Task: estimate the r2SCAN result for monoclinic CuZn3Zr in P2_1/m, no. 11.
Answer: formation enthalpy -0.21 eV per atom

Task: estimate the r2SCAN result for rhombohedral C3Mo2N2Ti3 in R-3m, no. 166.
Answer: mass density 6.71 g/cm³, E_hull (compound itself excluded from the hull) 0 meV atom⁻¹, cohesive energy 6.84 eV per atom and DOS(EF) 0.24 per eV per atom

Task: estimate the r2SCAN result for orthorhombic AgS2Sb in Pnma, no. 62.
Answer: Pugh's ductility index (B/G) 2.78, longitudinal wave speed cL 3.30 km/s, transverse sound velocity 1.63 km/s, average sound velocity 1.83 km/s, θD 189 K and κ_min 0.44 W/m-K

Task: estimate the r2SCAN result for tetragonal ordered In0.5Ga0.5Sb0.5P0.5 in P4/nmm, no. 129.
Answer: formation enthalpy 0.06 eV per atom

Task: estimate the r2SCAN+U result for orthorhombic I8NpTl3 in C222, no. 21.
Answer: intraband plasma frequency 1.28 eV, vF,rms 2.90 ×10⁵ m/s, figure of merit ρ0λ 96.6 ×10⁻¹⁶ Ω m², minimum plasma energy ħω_p 0.43 eV, Drude plasma energy (maximum over directions) 1.83 eV and resistivity × MFP along the best axis 53.8 ×10⁻¹⁶ Ω m²

Q: What does r2SCAN give for Cu2MgSiSeS3 in Cm (remark: signs depend on the cell's orientation)?
A: The ionic Pockels tensor component r42^ion is 0.62 pm/V, the ionic Pockels tensor component r51^ion is -0.44 pm/V, the ionic Pockels tensor component r33^ion is 0.12 pm/V, the ionic Pockels tensor component r13^ion is 0.03 pm/V, the ionic Pockels tensor component r53^ion is -0.07 pm/V and the ionic Pockels tensor component r23^ion is -0.02 pm/V.

Task: estimate the r2SCAN+rVV10 and r2SCAN result for rhombohedral ordered Ba0.5Sr0.5Se0.5S0.5 in R3m, no. 160.
Answer: Fröhlich polaron constant α of conduction electrons 1.92, e⁻ polaron binding energy 56 meV, polaron mass for electrons 0.63 m_e, hole Fröhlich parameter αh 2.52, binding energy of the hole polaron 74 meV and hole polaron effective mass 1.4 m_e

Task: estimate the r2SCAN with spin–orbit coupling result for α-FSY in P4/nmm, no. 129.
Answer: relaxation-time-normalized electrical conductivity of the undoped crystal parallel to the a axis at 900 K 0.00021 ×10¹⁸ per Ω m s and intrinsic electrical conductivity in the c direction divided by the relaxation time at 900 K 5.9e-05 ×10¹⁸ per Ω m s

Task: estimate the r2SCAN+U result for monoclinic EuNpO4 in C2/c, no. 15.
Answer: E_hull 0.0 meV atom⁻¹ and mass density 9.35 g/cm³

Task: estimate the r2SCAN result for orthorhombic CuHf2Si4 in Cmcm, no. 63.
Answer: free-carrier plasma energy without interband screening 3.53 eV, lowest of the three principal unscreened plasma energies 2.16 eV, lowest plasmon energy 19.10 eV, solar absorptance of an opaque sample 44 %, visible light transmittance of a 10 nm film 19 % and spectral width of the indefinite-permittivity range 0.00 eV

Q: What does r2SCAN give for rhombohedral F6MgTi in R-3, no. 148?
A: The energy separation between the two highest valence bands is 0.00 eV.

Q: What does r2SCAN give for hexagonal Cl3La4NS3 in P6_3mc, no. 186?
A: The upper bound on the polarization switching barrier is 172 meV atom⁻¹, the potential-well depth of the polar phase (upper limit) is 172 meV atom⁻¹ and the E_nonpolar − E_polar is 172 meV atom⁻¹.

Q: What does r2SCAN give for double perovskite Ca2GaNbO6 (600 K)?
A: The a-axis phonon thermal conductivity κph is 3.3 W/m-K, the phonon thermal conductivity along b is 3.0 W/m-K and the κL,c is 3.3 W/m-K.

Task: estimate the SOGGA11 result for tetragonal Co3GaSc2Zr2 in P4mm, no. 99 (2/2 superlattice).
Answer: D(E) averaged from about 0.4 eV below to about 0.4 eV above EF 0.735 states/eV per atom, spin polarisation near the Fermi level 8.16 % and maximum site-projected spin moment 0.926 μB

Task: estimate the r2SCAN result for tetragonal Al5Zn in P4/mmm, no. 123.
Answer: Bader volume averaged over Zn sites 16.9 Å3 and Bader volume averaged over Al sites 15.5 Å3

Task: estimate the r2SCAN result for monoclinic Co7Fe2Pt3 in Cm, no. 8 (-3% biaxial strain parallel to (001), zero out-of-plane strain).
Answer: D(E) averaged from about 0.4 eV below to about 0.4 eV above EF 0.782 states/eV per atom, spin polarisation near the Fermi level -64.65 % and maximum site-projected spin moment 2.910 μB